First-principles data

Compound & Symmetry & Functional & Number of 2p electrons per fluorine atom in filled states & VBM-referenced center of mass of the occupied F 2p partial DOS [eV] \\
\hline
orthorhombic CsPa$_{2}$F$_{11}$ & Ibam & r²SCAN & 5.4 & -1.31 \\